We ran r²SCAN+rVV10 shifted to the HSE06 gap on NaBaBi in P-62m and found that its computed onset above band gap is 0.24 eV, its onset of direct absorption at 10 per μm is 1.75 eV, its direct absorption at 589 nm is 22 per μm and its efficiency of an ideal solar cell 0.5 μm thick by direct absorption is 24.2 %.

When Na₂PbHf₃O₈ in R3m, #160 is calculated with r²SCAN, the electrons per atom (filled shells, Pb 6s) is 1.8, the band centre from the valence band top (filled shells, Pb 6s) is -5.52 eV, the electrons per atom (filled shells, Pb 6p) is 1.0, the band centre from the valence band top (filled shells, Pb 6p) is -3.21 eV, the electrons per atom (filled shells, Hf 5d) is 1.7 and the band centre from the valence band top (filled shells, Hf 5d) is -3.71 eV.

When AgBi3S6 in P-1 is calculated with PET-OMAD-S (machine-learned potential) (remark: without LO-TO splitting), the highest zone-center phonon is 314 cm⁻¹.

We ran r²SCAN on Ni3Ga7 in Im-3m and found that its rms displacement along one axis at 0 K (Ni) is 0.041 Å and its rms displacement along one axis at 0 K (Ga) is 0.046 Å.

We ran r²SCAN+rVV10 on the arsenene/MoS₂ vdW heterojunction and found that its binding energy is 14.37 meV/Å², its spacing is 3.535 Å and its interface dipole is -0.05 eV.

When RbCd₂BO₃BrCl in R3, #146 is calculated with HSE, the formation energy is -1.76 eV per atom.

When CaMn₂P₂ in P3̄m1, #164 is calculated with r²SCAN, the mean phonon frequency (Ca) is 178 cm-1, the mean phonon frequency (Mn) is 176 cm-1 and the mean phonon frequency (P) is 263 cm-1.

We ran r²SCAN with HSE06 band edges on Mg on La's site in Ba2LaTaO6 in P21/c and found that its zero phonon line (electron capture at charge 0) is 4.11 eV, its relaxation energy (electron capture at charge 0) is 1.26 eV, its mean phonon energy (electron capture at charge 0) is 45 meV, its lower bound on the Huang Rhys factor (electron capture at charge 0) is 28.2, its classical barrier to nonradiative capture (electron capture at charge 0) is 1.61 eV and its emission peak if radiative (electron capture at charge 0) is 2.85 eV.

We ran r²SCAN with spin–orbit coupling on La₃AlVSe₇ in P6₃, #173 and found that its orbital moments (spins along c, V) is -0.010 μB and its orbital moments (spins along a, V) is -0.010 μB.

We ran r²SCAN on NiAs-type IrSn and found that its rms displacement at 298 K (Ir, c) is 0.064 Å, its rms displacement at 298 K (Ir, perpendicular to c) is 0.080 Å, its rms displacement at 298 K (Sn, c) is 0.083 Å and its rms displacement at 298 K (Sn, perpendicular to c) is 0.076 Å.

We ran r²SCAN on Y4CON2 in I4/mmm and found that its elastic constant (C11) is 317 GPa, its elastic constant (C12) is 76.4 GPa, its elastic constant (C13) is 75.6 GPa, its elastic constant (C33) is 302 GPa, its elastic constant (C44) is 118 GPa and its elastic constant (C66) is 123 GPa.

When I41/a CaWO4(001) on P21/c Sr2B2O5(001) is calculated with r²SCAN+rVV10 with HSE06 band edges, the valence offset (film less substrate) is -1.18 eV and the conduction offset (film less substrate) is -1.77 eV.

When PtCu₄Au₄ in I4/mmm, #139 is calculated with r²SCAN, the resistivity times mean free path along worst axis is 12.4 ×10⁻¹⁶ Ω m².

When CdHCl₃ in P2₁/m, #11 is calculated with r²SCAN+rVV10 shifted to the HSE06 gap, the refractive index at long wavelengths is 1.78, the electronic permittivity is 3.17, the refractive index at 589 nm is 1.81, the birefringence at long wavelengths is 0.123, the birefringence at 589 nm is 0.131 and the Abbe number is 39.

When Ba₂TiTaO₆ in P4/mmm, #123 is calculated with r²SCAN, the volume is 13.3 Å³ per atom.

We ran r²SCAN on SrLaNi₂Ge₄ in Amm2, #38 and found that its unscreened plasma energy of free electrons is 4.35 eV, its least unscreened plasma energy over polarisations is 3.10 eV, its lowest plasmon is 14.65 eV, its sunlight absorbed by an opaque piece is 47 %, its daylight through a 10 nm film is 34 % and its width of hyperbolic range is 0.00 eV.

When CdPb₃S₄ in Pm3̄m, #221 is calculated with GGA-PBEsol, the density of states within about 0.4 eV of the Fermi level is 0.117 states/eV per atom, the shear modulus (Hill average) is 31.67 GPa, the Young's modulus (Hill average) is 81.36 GPa, the highest zone-centre vibration of the computed cell is 153.3 cm⁻¹, the Poisson's ratio (Hill average) is 0.284 and the longitudinal speed of sound in a polycrystal is 3.776 km/s.

When the tetragonal BaTiO₃(110)/B(112̄0) heterointerface is calculated with r²SCAN+rVV10 with HSE06 band edges, the valence offset (film less substrate) is -3.92 eV and the conduction offset (film less substrate) is -2.69 eV.

When CsLaSiSe₄ in P2₁, #4 is calculated with HSE, the computed least direct gap is 3.22 eV and the computed band gap with spin-orbit coupling is 3.07 eV.

We ran HSE06+D3 on C₂H₆N₁₀S₂ in P1̄, #2 (-0.5% biaxial strain in the (001) plane) and found that its computed smallest direct gap is 3.472 eV, its energy relative to the unstrained cell is 0.208 meV/atom and its mean in-plane stress, positive in tension is -0.241 GPa.

When the random-alloy phase of La₀.₂₅Ca₀.₇₅VO₃ in Pnma, #62 is calculated with r²SCAN+U, the formation energy is -3.03 eV per atom.

We ran r²SCAN on CsCrP2S7 in C2 and found that its magnetic moment is 0.00 μB per atom.

When PNH2F2 in P21/c is calculated with r²SCAN+rVV10, the electrons per atom (filled shells, F 2p) is 5.5 and the band centre from the valence band top (filled shells, F 2p) is -5.39 eV.

We ran MACE-MPA-0 (machine-learned potential) on Mo₂IrRh in P4/mmm, #123 and found that its lowest optical phonon at the zone centre (negative if imaginary) is 92.07 cm⁻¹.

We ran r²SCAN with HSE06 band edges on H in an interstitial position (Hᵢ) in karrooite (magnesium dititanate) in Cmcm, #63 (remark: further charges may be stable) and found that its emission width at 300 K (hole capture at charge 0) is 0.64 eV.

When C₂H₁₆N₂Na₄O₁₆P₄Zn in P1̄, #2 is calculated with r²SCAN+rVV10, the elastic constant (C24) is -2.6 GPa, the elastic constant (C25) is -2.9 GPa, the elastic constant (C26) is -2.9 GPa, the elastic constant (C34) is 0.3 GPa, the elastic constant (C35) is -8.3 GPa and the elastic constant (C36) is -1.6 GPa.

We ran HSE06 with spin–orbit coupling on mobile electrons in Bi₂In₂Se₅ in P3̄m1, #164 and found that its Seebeck coefficient at 600 K (doping 1e+18 per cm³) is 13 μV/K, its Seebeck coefficient at 600 K (doping 1e+19 per cm³) is 13 μV/K, its Seebeck coefficient at 600 K (doping 1e+20 per cm³) is 9 μV/K and its Seebeck coefficient at 600 K (doping 1e+21 per cm³) is -31 μV/K.

When PuSiPO in Pmc21 is calculated with r²SCAN, the computed band gap with spin-orbit coupling is 0.00 eV.

When Tl₃Ac₂PuSe₆ in C2/m, #12 is calculated with HSE, the computed band gap is 2.20 eV.

We ran WC on LaNiCu₂ in R3m, #160 and found that its formation energy is -0.12 eV per atom.

We ran r²SCAN+rVV10 on FrYS₄ in P4/nbm, #125 and found that its volume is 25.8 Å³ per atom.

We ran r²SCAN+rVV10 on ZrTaTe₄ in P3̄m1, #164 and found that its states at the Fermi level per eV per atom of its element (Zr 4d) is 0.69, its states at the Fermi level per eV per atom of its element (Ta 5d) is 1.76, its states at the Fermi level per eV per atom of its element (Te 5s) is 0.014 and its states at the Fermi level per eV per atom of its element (Te 5p) is 0.20.